monoclinic Fe-Pd-Ni compound FePd₂Ni in P2/m by EAM (force field) -> unit-cell volume 53.00 Å³, number of formula units Z 1
AuCd-type MoIr by PBEsol -> cell volume V 58.07 Å³, number of formula units Z 2
orthorhombic CdBe₃Se₄ (cadmium beryllium selenide) in Pmn2₁ by r2SCAN+rVV10 -> volume of the conventional unit cell 311.2 Å³, number of formula units Z 2, volume per atom 19.45 Å³
2H-WSe₂ in P6₃/mmc by PET-OMAD-S+D3(BJ) (machine-learned potential) -> unit cell volume 113.0 Å³, number of atoms in the cell 6
rhombohedral V-W compound VW₄ in R3̄m by r2SCAN -> unit cell volume (hexagonal axes, Z = 3) 230.5 Å³
monoclinic NaTiO(AsO₄) in Cc by PBEsol -> unit cell volume (32 atoms) 386.6 Å³, volume per atom 12.08 Å³
tetragonal Ti-Bi compound Ti₂Bi in I4/mmm by HISS -> cell volume (Z = 4) 234.6 Å³, volume per atom 19.55 Å³
TaIr2 in Pnma by r2SCAN -> unit cell volume (12 atoms) 183.5 Å³
cubic KVBr₆ (potassium vanadium bromide) in Pa3̄ by r2SCAN+rVV10 -> conventional cell volume (Z = 4) 991.0 Å³
monoclinic Mn₃F₈ (manganese fluoride) in P2₁/c by r2SCAN+U -> volume of the unit cell 295.5 Å³, number of atoms in the cell 22, volume per atom 13.43 Å³
zinc-blende SiGe by PBEsol -> conventional cell volume 175.5 Å³, number of formula units Z 4
tetragonal SrTiO₃ (strontium titanium oxide) in P4mm by PBEsol -> unit cell volume (Z = 1) 59.08 Å³, volume per atom 11.82 Å³
cubic Rb₂AuBr (rubidium gold bromide) in Fm3̄m by r2SCAN -> unit-cell volume 564.6 Å³, number of atoms in the cell 16
trigonal Rb₂PdC₂ (rubidium palladium carbide) in P3̄m1 by PET-OMat-S+D3(BJ) (machine-learned potential) -> unit cell volume 131.2 Å³, number of formula units Z 1
GeSnSSe in Pmm2 by PBE -> conventional cell volume (4 atoms) 100.6 Å³
WTaSe4 in P-3m1 by LDA -> volume of the conventional unit cell 243.3 Å³, number of formula units Z 2
monoclinic InAlPAs in Cm by GFN1-xTB (tight binding) -> conventional cell volume 188.7 Å³, number of atoms in the cell 8
cubic ordered Al₀.₇₅Ga₀.₂₅As in P4̄3m by LDA -> volume of the conventional unit cell 178.4 Å³, number of atoms in the cell 8
rhombohedral Pb₂SnTiO₆ (lead tin titanium oxide) in R3m by SevenNet-l3i5 (machine-learned potential) -> volume of the conventional unit cell (hexagonal axes, Z = 3) 405.8 Å³
Sc3Hf2ZrIr6 in Cmmm by HSE06 -> cell volume 409.8 Å³, number of atoms in the cell 24
hexagonal Ba-Ca-Mg compound Ba₅CaMg₃ in P6₃/mcm by r2SCAN -> volume of the conventional unit cell 839.2 Å³, number of formula units Z 2
cubic MoSe₃ (molybdenum selenide) in Pm3̄m by PET-OMAD-S (machine-learned potential) -> unit cell volume 116.2 Å³, number of formula units Z 1, volume per atom 29.05 Å³
rock-salt MnO in Fm3̄m by r2SCAN -> unit cell volume (8 atoms) 86.00 Å³, volume per atom 10.75 Å³
FeMo2Mn in F-43m by PBEsol -> conventional cell volume (16 atoms) 209.8 Å³, volume per atom 13.11 Å³
rock-salt BaTe in Fm3̄m by PBEsol -> volume of the unit cell (8 atoms) 335.4 Å³
orthorhombic SiO₂ in Pna2₁ by MACE-MPA-0 (machine-learned potential) -> unit cell volume (Z = 4) 188.1 Å³
Li2Ni4In2C in P4/mmm by r2SCAN -> volume of the conventional unit cell (9 atoms) 118.8 Å³, volume per atom 13.20 Å³
perovskite YGaO₃ by r2SCAN -> unit cell volume (Z = 4) 219.6 Å³
triclinic La₂GdAl₃Te₆ (lanthanum gadolinium aluminum telluride) in P1 by MACE-MPA-0 (machine-learned potential) -> volume of the conventional unit cell 348.1 Å³, number of atoms in the cell 12
tetragonal Ba-Mg-Bi compound BaMg₂Bi₂ in I4/mmm by PET-MAD-S 1.6 (machine-learned potential) -> cell volume (10 atoms) 326.5 Å³
tetragonal BaCo₂Ge₂ (barium cobalt germanide) in I4/mmm by r2SCAN -> volume of the conventional unit cell 201.8 Å³, number of atoms in the cell 10
orthorhombic Ba₃Fe₂O₅ (barium iron oxide) in Immm by PBEsol -> cell volume V (20 atoms) 317.6 Å³, volume per atom 15.88 Å³